DFT results

HgNpCl5 (space group P-1) by r²SCAN+rVV10 → nearest-neighbour Np–Cl distance 2.51 Å, nearest-neighbour Hg–Cl distance 2.52 Å
HfMnSi (space group P-62m) by r²SCAN → nearest-neighbour Mn–Si distance 2.47 Å, nearest-neighbour Hf–Si distance 2.73 Å
WMo₂Cr (space group P4/mmm, No. 123) by r²SCAN → nearest-neighbour Mo–Cr distance 2.65 Å, nearest-neighbour W–Mo distance 2.71 Å
Ag₄Mo₂O₉ (space group P1̄, No. 2) by r²SCAN → nearest-neighbour Mo–O distance 1.77 Å, nearest-neighbour Ag–O distance 2.12 Å
YCu₁₂ (space group I4/mmm, No. 139) by r²SCAN → shortest Cu–Cu distance 2.39 Å, nearest-neighbour Y–Cu distance 2.98 Å
NbB (niobium monoboride) (space group Pnma, No. 62) by r²SCAN → shortest B–B distance 1.89 Å, nearest-neighbour Nb–B distance 2.40 Å
Na₆IrO₆ (space group R3̄, No. 148) by r²SCAN → nearest-neighbour Ir–O distance 1.96 Å, nearest-neighbour Na–O distance 2.25 Å
NaCaAlSi2O7 (space group P21) by r²SCAN → nearest-neighbour Si–O distance 1.59 Å, nearest-neighbour Al–O distance 1.74 Å, nearest-neighbour Ca–O distance 2.37 Å, nearest-neighbour Na–O distance 2.41 Å